Calculated properties

Within r2SCAN shifted to the HSE06 gap, Ca5V3O12F in P-1 is found to have a n(0) of 1.90, an optical dielectric constant of 3.61, an index of refraction at 589 nm of 1.94, a long-wavelength Δn of 0.024, an optical anisotropy Δn (589 nm) of 0.026 and an Abbe number Vd of 32.
NiAl2O4 in Cm was studied in r2SCAN+U shifted to the HSE06 gap, where its n(0) equals 1.79, its optical dielectric constant equals 3.20, its index of refraction at 589 nm equals 1.81, its long-wavelength Δn equals 0.008, its optical anisotropy Δn (589 nm) equals 0.008 and its Abbe number Vd equals 54. Experimentally, NiAl2O4 (Fd-3m) has a refractive index of 1.875 (at 589 nm).
triclinic C₁₆H₂₀N₈O₈Zn in #2 was studied in r2SCAN+rVV10 shifted to the HSE06 gap, where its n(0) equals 1.78, its optical dielectric constant equals 3.18, its index of refraction at 589 nm equals 1.85, its long-wavelength Δn equals 0.497, its optical anisotropy Δn (589 nm) equals 0.592 and its Abbe number Vd equals 16.
P2N7H12Cl in P-1 was studied in r2SCAN+rVV10 shifted to the HSE06 gap, where its n(0) equals 1.65, its optical dielectric constant equals 2.71, its index of refraction at 589 nm equals 1.66, its long-wavelength Δn equals 0.059, its optical anisotropy Δn (589 nm) equals 0.061 and its Abbe number Vd equals 58.